| Formula | Symmetry | Case | Theory | Remark | Result |
|---|---|---|---|---|---|
| Na₂Pt₃O₄ | Immm, no. 71 | - | AM05 | doubtful | average electron effective mass 1.58 m_e |
| Mg6CdZnO8 | P4/mmm | O vacancy, site 2f at 0 0.5 0, in the growth that favours it most | r2SCAN with HSE06 band edges | further charges may be stable | energy of formation for net charge +2 with the electron chemical potential at the VBM 0.10 eV; energy of formation for net charge +1 with the electron chemical potential at the VBM 0.75 eV; energy of formation for net charge 0 with the electron chemical potential at the VBM 1.64 eV |